- Pb3O2(SO3) [Cmc2_1, orthorhombic]: r²SCAN+rVV10 volume of the conventional unit cell 618.8 Å³, number of formula units Z 4, volume per atom 17.19 Å³
- CoNi2Si6 [I4/mmm, tetragonal]: GFN1-xTB (tight binding) volume of the conventional unit cell (18 atoms) 259.4 Å³
- tetragonal BaTiO3: MACE-MPA-0 (machine-learned potential) unit cell volume (Z = 1) 67.18 Å³, volume per atom 13.44 Å³
- MgSn3O4 [P4/mmm, tetragonal]: MACE-MPA-0 (machine-learned potential) (remark: doubtful: it relaxed to a cell whose proportions differ from the given one's by over 8%) unit-cell volume (Z = 1) 152.9 Å³, volume per atom 19.12 Å³
- AlO(NO3) [Pcca]: r²SCAN+rVV10 unit cell volume 507.4 Å³, number of atoms in the cell 48
- AuAg2In [P-6m2, hexagonal]: PBE cell volume V 78.10 Å³, number of formula units Z 1, volume per atom 19.53 Å³
- Na2AuP [Cmcm, orthorhombic]: HSE06 unit-cell volume (16 atoms) 347.0 Å³
- HfTi2N [Cmmm, orthorhombic]: HSE03 unit cell volume (8 atoms) 118.2 Å³
- Bi2Te3-type In2Te3: HSE06+D3(BJ) unit-cell volume (hexagonal axes) 434.1 Å³, number of atoms in the cell 15
- PbZn5S3Se3 [Cm, monoclinic]: r2SCAN volume of the conventional unit cell (Z = 2) 558.8 Å³, volume per atom 23.28 Å³
- Nb2Co3Zn2 [R-3m]: MACE-MPA-0 (machine-learned potential) unit-cell volume (hexagonal axes) 300.9 Å³, number of atoms in the cell 21, volume per atom 14.33 Å³
- GaAl6P6Sb [R3m, rhombohedral]: PET-OMAD-S (machine-learned potential) cell volume (hexagonal axes) 901.2 Å³, number of formula units Z 3
- ordered Cd0.5Zn0.5Te [Cm, monoclinic]: r2SCAN volume of the unit cell (16 atoms) 509.0 Å³
- Ag6Al [R-3, rhombohedral]: PBEsol unit cell volume (hexagonal axes, Z = 3) 344.6 Å³
- Cs6Pb3SnTe [P63mc]: r²SCAN+rVV10 unit cell volume (Z = 2) 1122 Å³
- Sc4AgCu [P4/mmm, tetragonal]: PET-OMat-S (machine-learned potential) cell volume (6 atoms) 125.7 Å³